First-principles data

With self-consistent phonons (a learned potential corrected by PBEsol, on DFT's structure as the potential relaxed it when warm), we obtain for CsTmS2 [P63/mmc] an onset temperature of dynamic stability by SCPH using a PBEsol-corrected machine-learning potential of 0.0 K, a static-limit frequency of the softest cell-doubling zone-boundary mode at 300 K from SCPH with a PBEsol-corrected interatomic potential of 21 cm⁻¹, a static frequency of the lowest zone-center optical phonon at 300 K (SCPH, PBEsol-corrected potential) of 35 cm⁻¹, a lowest static phonon frequency in the superlattice at 300 K (SCPH, PBEsol-corrected potential) of 21 cm⁻¹, a vibrational entropy at 300 K by SCPH in a potential corrected to PBEsol of 150.4 J/(mol K) and a vibrational Helmholtz free energy F_vib at T = 300 K from SCPH calculations with a PBEsol-corrected interatomic potential of -35.2 meV per atom.